First-principles data

rhombohedral CdCr2TiO6 (space group R3) was studied in HSE06, where its cell volume (hexagonal axes, Z = 3) equals 315.5 Å³ and its volume per atom equals 10.52 Å³.
Within r2SCAN, monoclinic CaThF6 (space group P2_1/m) is found to have a cell volume (Z = 2) of 211.2 Å³.